Computed values

Compound	Space group	Method	Result
Sc$_{16}$Ge$_{11}$Bi	P$\bar{4}$	r²SCAN	magnetic moment per formula unit 0.00 μB
BaNiSn2Bi	I4mm	r²SCAN	total spin moment per formula unit 0.00 μB